Simulation summary

Q: What does DFT (r2SCAN) give for Sc2HfB4O (space group R-3m)?
A: The cell volume (hexagonal axes) is 245.5 Å³ and the number of formula units Z is 3.

Task: estimate the rev-vdW-DF2 result for hexagonal CO2 (space group P6_222).
Answer: cell volume 74.11 Å³ and number of formula units Z 3

Task: estimate the revPBE+D3 result for orthorhombic K2SO4 (space group Pnma).
Answer: volume of the conventional unit cell (Z = 4) 446.3 Å³

Q: What does DFT (r2SCAN) give for Pd5Bi (space group P-3m1)?
A: The cell volume (12 atoms) is 196.7 Å³ and the volume per atom is 16.39 Å³.

Task: estimate the EAM (force field) result for tetragonal TaMoCo6 (space group P4/mmm).
Answer: cell volume V (8 atoms) 98.12 Å³ and volume per atom 12.27 Å³

Q: What does PET-MAD-S 1.6 (machine-learned potential) give for fluorite-type CoSi2?
A: The unit cell volume is 149.7 Å³ and the number of formula units Z is 4.

Task: estimate the MACE-MPA-0 (a learned potential that was trained on PBE), at its own relaxed structure and not DFT's result for cubic ErAu (space group Pm-3m).
Answer: unit-cell volume 45.52 Å³ and number of atoms in the cell 2

Q: What does PET-OMAD-S (machine-learned potential) give for cubic SrB6 (space group Pm-3m)?
A: The cell volume (Z = 1) is 72.74 Å³.

Q: What does DFT (r2SCAN) give for NbRu4Ga3 (space group Pmmm)?
A: The unit cell volume is 112.6 Å³ and the number of atoms in the cell is 8.

Q: What does PET-OMat-S+D3(BJ) (machine-learned potential) give for tetragonal Be2SnGeP4 (space group I-4)?
A: The unit-cell volume (16 atoms) is 291.2 Å³ and the volume per atom is 18.20 Å³.

Task: estimate the DFT-PBEsol result for HfNb3Pt4Si4 (space group Pm).
Answer: conventional cell volume (Z = 1) 182.3 Å³

Q: What does DFT (r2SCAN) give for Y2Mn4SnSi3 (space group Amm2)?
A: The unit cell volume (20 atoms) is 341.1 Å³.

Task: estimate the r2SCAN+rVV10 result for Ba4Al4Ge3Si (space group Pmm2).
Answer: unit cell volume 331.4 Å³ and number of atoms in the cell 12

Task: estimate the rev-vdW-DF2 result for SiS2 (space group P21/c).
Answer: volume of the conventional unit cell 273.4 Å³, number of formula units Z 4 and volume per atom 22.78 Å³

Q: What does rigid-ion Morse (force field) give for MgZnO2 (space group R-3m)?
A: The cell volume V (hexagonal axes) is 111.4 Å³ and the number of formula units Z is 3.

Task: estimate the PBE+D3 result for orthorhombic AgGaS2 (space group Ama2).
Answer: volume of the conventional unit cell (32 atoms) 694.0 Å³ and volume per atom 21.69 Å³